| Crystal | Space group | System | Theory | Lowest ω_opt(Γ) (< 0 if imaginary) [cm-1] |
|---|---|---|---|---|
| monoclinic Mg2BN2Cl | No. 15 | in the unit cell of Mg2BN2Br | HSE06 | 67.00 |
| rhombohedral HgNiBa2 | No. 160 | - | GGA-PBEsol | 45.06 |